Simulation summary

Pa2SnS6 in C2/c / r2SCAN+rVV10 / average Pa Bader charge 2.33 e / average Sn Bader charge 1.22 e / average S Bader charge -0.98 e
LuFeC2 in No. 38 / DFT-r2SCAN / average Lu Bader charge 1.82 e / average Fe Bader charge 0.36 e / average C Bader charge -1.09 e